First-principles data

Crystal	Space group	Functional	Result
Ir3Rh5	P4/mmm	DFT-PBEsol	volume of the unit cell (8 atoms) 109.7 Å³; volume per atom 13.71 Å³
Al3B2P4Sb	R3m	hybrid DFT (HSE06)	volume of the unit cell (hexagonal axes, Z = 3) 542.9 Å³